Calculated properties

Cu8Co7AlO16 (space group R-3m, rhombohedral)
functional: r2SCAN+U with the gap of HSE06, with independent particles
k (film, λ = 248 nm): 1.74
optical constant n of the film at a wavelength of 248 nm: 2.84

PuPb2 (space group I4_1/amd, tetragonal)
functional: r2SCAN, with independent particles
k (film, λ = 248 nm): 2.46
optical constant n of the film at a wavelength of 248 nm: 1.48